| crystal | symmetry | experiment | theory | highest mode slope [cm-1/GPa] | highest mode Gruneisen parameter | least Gruneisen parameter of modes from 50 cm-1 | bulk modulus [GPa] |
|---|---|---|---|---|---|---|---|
| Zr$_6$CoGa$_2$ | #189 | - | r2SCAN | 3.5 | 1.83 | 0.2 | 112 |
| Mo3S4 | R-3 | - | r2SCAN | 1.3 | 0.23 | 0.12 | 72 |
| η-MgZn2 | P63/mmc | bulk modulus = 59.4 GPa (C14) | r2SCAN | 6.8 | 1.92 | 1.0 | 75 |
| LaB2C2 | P4/mbm | - | r2SCAN | 7.4 | 0.90 | -0.02 | 156 |
| GeAsSe | C2/m | - | r2SCAN+rVV10 | 3.4 | 0.26 | -0.5 | 24 |
| Fe$_4$Al | #87 | - | r2SCAN | 3.5 | 1.48 | 1.48 | 151 |